First-principles data

Task: estimate the optB88-vdW result for Ir$_3$Pt$_4$Cu (P4/mmm).
Answer: density of states within about 0.2 eV of the Fermi level 1.348 states/eV per atom

Q: What does HSE06 give for NiCuSn$_2$ (P$\bar{3}$m1)?
A: The density of states within about 0.2 eV of the Fermi level is 0.293 states/eV per atom and the mean Fermi velocity is 11.61 10⁵ m/s.